Calculated properties

Q: What does r2SCAN+U shifted to the HSE06 gap give for Au1 O8 P2 U1 (space group C2/m)?
A: The refractive index n for 589 nm light polarised at 36° to the c axis is 1.80, the b-axis refractive index at 589 nm is 1.85 and the n (λ = 589 nm, E at 51° to a) is 1.96.

Q: What does PET-MAD-S 1.6 (machine-learned potential) give for K1 O2 Y1 (space group P63/mmc) (at 10 GPa)?
A: The arithmetic mean of the Voigt and Reuss shear moduli is 64.48 GPa, the Hill Young's modulus EH is 164.0 GPa, the C11 is 238.4 GPa, the C12 is 81.20 GPa, the C13 is 66.13 GPa and the C33 is 183.8 GPa.

Q: What does r2SCAN+rVV10 give for Al1 In2 La1 Se6 (space group C2/c)?
A: The ΔE_hull is 103 meV per atom, the crystal binding energy relative to isolated atoms is 4.03 eV per atom and the ρ is 5.10 g/cm^3.

Task: estimate the r2SCAN+rVV10 and r2SCAN result for Cu1 In1 Se4 Sn1 (space group I-4).
Answer: dimensionless Fröhlich coupling strength for electrons 0.204, electron polaron stabilization energy 4.7 meV, electron-polaron mass m_pol 0.11 m0, Fröhlich polaron coupling constant for holes 0.467 and E_bind of the hole polaron 11 meV

Q: What does r2SCAN+rVV10 give for Fm-3m ScSb(100) on P-6m2 WC(10-10)?
A: The work of interfacial separation is 2.04 J/m^2, the shortest distance across the interface is 2.38 Å and the contact potential difference is -1.15 eV.

Q: What does r2SCAN+D4 give for Ni5 Pr1 (space group P6/mmm)?
A: The P-wave velocity is 5.34 km/s, the S-wave velocity VS is 2.82 km/s and the T_Debye is 391 K.
As measured, it has a Debye temperature of 334 K (calorimetric).

Task: estimate the r2SCAN+rVV10 result for Bi3 Cl7 Te1 (space group P3m1).
Answer: E(VB) − E(VB−1) 0.19 eV

Q: What does r2SCAN+U give for YTiO3 (space group Cc)?
A: The r.m.s. amplitude of vibration of yttrium parallel to the a axis at 298 K is 0.060 Å, the b-axis RMS displacement of Y at 298 K is 0.061 Å, the rms displacement of Y along c at 298 K is 0.072 Å, the r.m.s. amplitude of vibration of titanium parallel to the a axis at 298 K is 0.072 Å, the b-axis RMS displacement of Ti at 298 K is 0.076 Å and the rms displacement of Ti along c at 298 K is 0.056 Å.

Q: What does r²SCAN give for Ca1 F8 Mg2 Zn1 (space group Cmmm)?
A: The ΔE_hull is 46 meV per atom, the crystal binding energy relative to isolated atoms is 4.75 eV per atom and the ρ is 3.47 g/cm^3.

Task: estimate the PBEsol+DMFT at 600 K with a fixed double counting result for Cd1 Mn3 Pd12 (space group P4/mmm).
Answer: share of the density of states projected onto magnetic ions at the poorer gap edge in dynamical mean-field theory (0 if there is no gap or a wide band sets it) 0.00 %

Task: estimate the rev-vdW-DF2 result for selenium (Se) (space group C2/c) (at 4 GPa).
Answer: largest Se–ligand distance in the first coordination shell 2.477 Å and volume strain εV -17.83 %

Q: What does r2SCAN with HSE06 band edges give for Sc on the In site (Sc_{In}) in Ag2 In1 O4 Sc1 (space group P-3m1) (in equilibrium with the phases into which the crystal would decompose)?
A: The formation energy for EF in the middle of the band gap is 0.15 eV.

Task: estimate the r²SCAN result for Li5 Mg3 O48 Rb1 Si16 V4 (space group P-1).
Answer: average volume per atom 12.6 Å^3/atom

Q: What does r²SCAN give for Mg1 Pt9 Sn2 (space group P4/mmm)?
A: The bulk modulus K is 217 GPa.

Task: estimate the r²SCAN result for Th2Pd (space group I4/mcm).
Answer: avg. Bader charge (Th) 0.69 e and avg. Bader charge (Pd) -1.37 e

Task: estimate the r2SCAN with HSE06 band edges result for the Ge(110)–Sc5Si3 interface.
Answer: n-type barrier height 0.434 eV and p-type barrier height 0.219 eV

Task: estimate the r²SCAN result for AlB2-type hafnium diboride (space group P6/mmm) (+2% uniaxial strain along [0001]).
Answer: calculated E_gap 0.00 eV
Experiment gives unstrained HfB2 (P6/mmm) a band gap of 0 eV (a metal, no gap).

Task: estimate the r²SCAN result for Hf3 In1 (space group Pm-3m).
Answer: phonon energy at which the cumulative resistivity at 77 K reaches 50% of its total 12 meV

Q: What does r²SCAN give for Ru4 Ti3 V1 (space group Im-3m)?
A: The bulk modulus K is 240 GPa.

Q: What does r²SCAN give for Bi1 Ga1 Ni2 Ti2 (space group I-42d)?
A: The maximum phonon frequency is 307 cm-1, the highest longitudinal-optic mode frequency at the Brillouin zone centre is 307 cm-1, the mean phonon frequency is 192 cm-1, the Debye temperature from the first moment of the phonon density of states is 369 K, the width of the largest phonon bandgap is 9 cm-1 and the ZPE is 35.8 meV per atom.

Task: estimate the r2SCAN+rVV10 result for fcc Pt(111) deposited on scheelite CaWO4(101).
Answer: shortest distance across the interface 2.15 Å and dipole-induced potential shift at the interface 1.72 eV

Q: What does r2SCAN+U give for CsPuI6 (space group P-1)?
A: The 5p-projected electron count per Cs site in the occupied bands is 6.0, the centre of gravity of the occupied Cs 5p states with respect to the top of the valence band is -7.63 eV, the 6d-projected electron count per Pu site in the occupied bands is 2.4, the 5f-projected electron count per Pu site in the occupied bands is 5.1, the centre of gravity of the occupied Pu 5f states with respect to the top of the valence band is -1.92 eV and the 5p-projected electron count per I site in the occupied bands is 5.2.

Task: estimate the PET-OMAD-S (machine-learned potential) result for Cu (space group Fm-3m) (+2% uniaxial strain along [001]).
Answer: strain-induced change in total energy 1.115 meV per atom and applied uniaxial stress (σ > 0 for tension) 1.632 GPa

Task: estimate the HSE06, as a correction to r2SCAN+rVV10 result for the (1 1 0) surface of B3 magnesium telluride (atoms: as cut, against: water).
Answer: surface ionisation potential at the HSE06 level 5.48 eV and surface HSE06 electron affinity 1.99 eV